DFT (r2SCAN) run on NbV2B [Cmcm] finished: cell volume = 200.2 Å³, number of formula units Z = 4
DFT (PBEsol) run on BaIrCu [C2/m] finished: cell volume = 283.3 Å³, number of atoms in the cell = 12
PET-OMat-S (machine-learned potential) run on diiron arsenide (Fe2As) [P4/nmm] finished: cell volume = 80.21 Å³, number of formula units Z = 2
r2SCAN+D3(BJ) run on CuScTe2 [P-4m2] finished: cell volume (Z = 1) = 116.5 Å³
DFT (r2SCAN) run on C15 LaRu2 [Fd-3m] finished: cell volume = 452.9 Å³, number of formula units Z = 8
DFT (r2SCAN) run on GdScGe [I4/mmm] finished: cell volume = 283.2 Å³, number of formula units Z = 4, volume per atom = 23.60 Å³
r2SCAN+rVV10 run on tin arsenide (SnAs) [C2/m] finished: cell volume = 668.9 Å³, number of atoms in the cell = 24
optB88-vdW run on LaAgSb2 [P4/nmm] finished: cell volume = 215.0 Å³, number of atoms in the cell = 8